First-principles data

hexagonal ScI2 (scandium(II) iodide) (P63mc) by r2SCAN+rVV10 → intraband plasma frequency 2.78 eV, r.m.s. Fermi speed 3.51 ×10⁵ m/s, ρ_0λ product 24.2 ×10⁻¹⁶ Ω m², min. plasma freq. 0.44 eV, largest principal plasma frequency 3.39 eV, ρ_0λ along the best axis 16.5 ×10⁻¹⁶ Ω m²
triclinic vanadium tungsten molybdenum oxide (V2W3MoO17) (P-1) by r2SCAN → fractional area of the dominant set of symmetry-equivalent faces on the Wulff polyhedron 40 %, Wulff shape flatness 1.33
orthorhombic SnHgAg2Te2S2 (Fmm2) by r2SCAN+rVV10 → electric field gradient V_zz at Ag 5.84 ×10²¹ V/m², (V_xx − V_yy)/V_zz at the Ag site 0.51, electric field gradient V_zz at Sn -0.76 ×10²¹ V/m², electric field gradient V_zz at Te -46.8 ×10²¹ V/m², (V_xx − V_yy)/V_zz at the Te site 0.78
tetragonal ZrIrPtZn intermetallic (I-4m2) by r2SCAN → in-plane ρλ product 33.35 10⁻¹⁶ Ω m², c-axis resistivity scaling figure of merit (ρ_0λ) 5.976 10⁻¹⁶ Ω m²
tetragonal scandium magnesium rhodium boride (Sc2MgRh5B2) (P4/mbm) by r2SCAN → reflectivity for light of wavelength 450 nm 45 %, reflectivity for light of wavelength 550 nm 51 %, reflectivity for light of wavelength 633 nm 51 %, reflectivity for light of wavelength 650 nm 50 %
PtCoO2 on top of indium phosphide (001) by r2SCAN → interfacial energy -1.77 J/m^2
Ti3InN (Pm-3m) by r2SCAN → absolute value of the nuclear quadrupole coupling constant of indium 4.69 MHz, highest In NQR frequency 0.782 MHz, electric field gradient V_zz at N -1.67 ×10²¹ V/m², (V_xx − V_yy)/V_zz at the N site 0.00, absolute value of the nuclear quadrupole coupling constant of nitrogen 0.827 MHz, highest N NQR frequency 0.620 MHz
titanium tin carbide MAX phase (P63/mmc) by PBE → formation energy from the elements -0.73 eV per atom